First-principles data

formula	space group	method	result
NaMgBeF5	C2/c	r2SCAN	unit cell volume (32 atoms) 356.2 Å³
HP-Bi2O3	P31c, trigonal	r²SCAN+rVV10	cell volume (Z = 4) 309.8 Å³; volume per atom 15.49 Å³
orthorhombic Rb6Si10O23	Amm2, orthorhombic	r2SCAN	volume of the conventional unit cell (Z = 2) 1228 Å³
Al5P3As2	Cm	PBEsol	conventional cell volume 428.1 Å³; number of atoms in the cell 20
trigonal lithium lanthanum arsenide (Li3LaAs2)	P-3m1, trigonal	r²SCAN+rVV10	cell volume (Z = 1) 114.5 Å³; volume per atom 19.08 Å³
Rb2BiSbO4	C2	r2SCAN	unit cell volume 338.6 Å³; number of formula units Z 2
monoclinic tantalum niobium nitride (TaNb2N3)	Cm, monoclinic	PET-OMAD-S (machine-learned potential)	conventional cell volume 127.9 Å³; number of formula units Z 2
orthorhombic thallium titanium oxide (Tl2TiO3)	Pnma, orthorhombic	HSE06	cell volume (24 atoms) 481.0 Å³; volume per atom 20.04 Å³
SbGaSe2Te	Cm	r²SCAN+D3(BJ)	unit cell volume 535.4 Å³; number of atoms in the cell 20
orthorhombic hafnium niobium cobalt silicide (HfNbCo2Si2)	Pmc21, orthorhombic	PBE	cell volume (Z = 2) 166.9 Å³
triclinic Zn2Cu4Si2Se5S3	P1, triclinic	PET-OMAD-S (machine-learned potential)	unit cell volume 311.5 Å³; number of atoms in the cell 16; volume per atom 19.47 Å³
cubic Sr2HgSn intermetallic	Fm-3m, cubic	r2SCAN	unit-cell volume (16 atoms) 522.6 Å³
rhombohedral CaB2PtO6	R-3, rhombohedral	SevenNet-l3i5 (machine-learned potential)	unit cell volume (hexagonal axes, 30 atoms) 331.4 Å³
trigonal FeCo4Ni intermetallic	P3m1, trigonal	PBEsol	unit cell volume 62.96 Å³; number of formula units Z 1
hexagonal RePt5 intermetallic	P-62m, hexagonal	PET-OMAD-S (machine-learned potential)	cell volume 89.07 Å³; number of atoms in the cell 6
rhombohedral GaIn4P4Sb	R3m, rhombohedral	PBEsol	unit cell volume (hexagonal axes, 30 atoms) 780.2 Å³